Simulation summary

r²SCAN+rVV10 gives potassium thallium indium chloride (KTl2In3Cl6) [C2/m] an EFG tensor eigenvalue Vzz for K of 0.62 ×10²¹ V/m², a K quadrupolar asymmetry parameter ηQ of 0.29, a magnitude of e²qQ/h at the K site of 0.900 MHz, a highest NQR transition frequency for K of 0.457 MHz, an EFG tensor eigenvalue Vzz for Tl of -1.97 ×10²¹ V/m² and a Tl quadrupolar asymmetry parameter ηQ of 0.04.

HSE06 predicts that the (001) surface plane of barium magnesium osmium hydride (BaMg2OsH8) [P4_2/mmc] (outermost layer a half layer of BaH2, subsurface H, from the bulk band edges) has a conduction band minimum below the vacuum level of 1.4 eV.

r2SCAN predicts that Mg2PdAu4Zn [P4/mmm] has a G-modulus of 27.2 GPa, a Young's modulus E of 76.0 GPa, a Poisson's ratio ν of 0.40, a volumetric mass density of 12.7 g/cm^3, a bulk modulus of 121 GPa and an elastic anisotropy index Aᵁ of 6.6.

r2SCAN predicts that Ac2CuSnO6 [C2/m] has a density of states effective mass for electrons of 14 mₑ, a conduction-band effective DOS at 300 K of 1.3e+21 cm^-3, an energy distance to the next-lowest conduction band with the same spin orientation of 1.99 eV, a hole eff. mass of 1.8 mₑ, a hole density-of-states effective mass of 1.9 mₑ and a hole effective density of states (Nv) at 300 K of 6.3e+19 cm^-3.

r²SCAN with HSE06 band edges gives a F atom occupying an O lattice site in calcium niobium oxide (Ca4Nb2O9) [P2_1/c] (site 4e at 0.17 0.17 0.55) (remark: further charges may be stable) a charge-state transition level (+/0) referenced to the VBM of 4.27 eV.

r²SCAN+rVV10 predicts that lead platinum bromide (Pb2PtBr8) [C2/m] has an energy above the convex hull of 65 meV atom⁻¹, a cohesive energy of 2.88 eV per atom, a volumetric mass density of 5.87 g/cm^3 and a DFT+SOC formation energy of -0.630 eV per atom.

r²SCAN+rVV10 predicts that Ag2ZnSnTe3S [Cm] has an average phonon frequency of the Ag atoms of 78 cm^-1, an average phonon frequency of the Zn atoms of 130 cm^-1, an average phonon frequency of the Sn atoms of 129 cm^-1, an average phonon frequency of the Te atoms of 108 cm^-1 and an average phonon frequency of the S atoms of 243 cm^-1.

r²SCAN+rVV10 predicts that Mo5Si3 (110)/Al (111) has an ideal work of separation (W_sep) of 3.53 J/m², a d_min (film–substrate) of 2.60 Å and a contact potential difference Φ(Mo5Si3) − Φ(Al) of 0.380 eV.

r²SCAN+rVV10 predicts that Cu2ZnGeTe4 [I-42m] has a ∂Pa/∂T at constant strain at 300 K of 1.6 MPa/K, a thermal pressure coefficient along the b axis at 300 K of 1.6 MPa/K and a temperature derivative of thermal pressure in the c direction at 300 K of 1.7 MPa/K.

r²SCAN+U gives silver nickel fluoride (AgNiF6) [R-3] an effective mass of electrons of 2.50 mₑ.

r2SCAN gives intermetallic NbAu6Zn [P4/mmm] an electronic density of states near the Fermi level (within about 0.2 eV) of 0.430 states/eV per atom.

r²SCAN + SOC gives silver mercury selenide (AgHgSe) [C2/m] a spin splitting ΔEVB of 0.00 meV, an α (VB spin splitting) of 0.00 eV Å, a conduction-band spin splitting of 0.00 meV and a coefficient α of the linear-in-k spin splitting in the conduction band of 0.00 eV Å.

r²SCAN+rVV10 predicts that C19H14FN3O3 [P-1] has an effective electron mass at 9° to the [11−1] direction of 3.6 mₑ, an effective electron mass at 26° to the [101] direction of 8.4 mₑ and an electron effective mass at 22° from the b axis of 24 mₑ.

r2SCAN predicts that Sc2MgH2 [I4/mmm] has a R(450 nm) of 50 %, a R(550 nm) of 60 %, a R(633 nm) of 61 % and a R(650 nm) of 61 %.

PET-MAD-S 1.6 (machine-learned potential) gives SrCaLa4In2N2 [I4/mmm] (remark: doubtful: the cell and its end members may not have kept one structure) a mixing energy relative to SrLa2InN and CaLa2InN in the P4/mmm structure of 1.926 meV atom⁻¹.

r2SCAN gives intermetallic Ba6Ag5 [Immm] (remark: metallic, and in good metals electrons carry most of the heat) a bulk modulus divided by modulus of rigidity of 2.16, a longitudinal sound velocity vL of 2.51 km s⁻¹, a transverse sound velocity of 1.34 km s⁻¹, a vm of 1.50 km s⁻¹, a Debye temperature θD of 134 K and a theoretical minimum κL of 0.26 W m⁻¹ K⁻¹.

r²SCAN+rVV10 gives germanium monosulfide [P3m1] an electron occupation of the 4s subshell per germanium atom of 1.8, a Ge 4s-band center vs. VBM (occupied states) of -7.09 eV, an electron occupation of the 4p subshell per germanium atom of 2.0, an electron occupation of the 3p subshell per sulfur atom of 4.4 and a S 3p-band center vs. VBM (occupied states) of -3.92 eV.

r²SCAN+rVV10 gives amorphous La40Ta35Al25 oxide (remark: a learned potential made the glass) an average BEC of Al of 2.95 e, an average BEC of La of 4.25 e, an average BEC of O of -2.36 e and an average BEC of Ta of 5.55 e.

r2SCAN gives intermetallic HfMnFe [Imma] a Bader volume averaged over Hf sites of 14.6 Å3, a Bader volume averaged over Mn sites of 14.3 Å3 and a Bader volume averaged over Fe sites of 14.9 Å3.

r2SCAN predicts that Re3HS4 [C2/m] has an energy above the convex hull of 0.0 meV atom⁻¹, a cohesive energy of 5.14 eV per atom, a volumetric mass density of 7.30 g/cm^3 and a DFT+SOC formation energy of -0.508 eV per atom.

r2SCAN predicts that CaTaSbO6 [P-31c] has a strongest infrared line wavenumber of 465 cm^-1, an IIR of the strongest band of 3102 km/mol, an infrared intensity sum of 7748 km/mol and a highest infrared-active longitudinal optical mode frequency of 715 cm^-1.

r2SCAN gives KNaGeF6 [Pnma] a magnitude of e²qQ/h at the Na site of 1.95 MHz, a highest NQR transition frequency for Na of 1.04 MHz, an EFG tensor eigenvalue Vzz for Ge of 1.38 ×10²¹ V/m², a Ge quadrupolar asymmetry parameter ηQ of 0.81, a magnitude of e²qQ/h at the Ge site of 6.54 MHz and a highest NQR transition frequency for Ge of 1.03 MHz.

r²SCAN+rVV10 gives Li3PO4 (110)/MgSiN2 (120), lattice match 2 an ideal work of separation (W_sep) of 1.24 J/m², a d_min (film–substrate) of 1.79 Å and an interfacial dipole energy of -1.60 eV.

r2SCAN gives lanthanum yttrium hafnium nitride (La2YHfN4) [P2/m] a DOS(EF) (with SOC) of 0.17 per eV per atom and a binding energy per atom relative to free atoms (SOC included) of 6.34 eV per atom.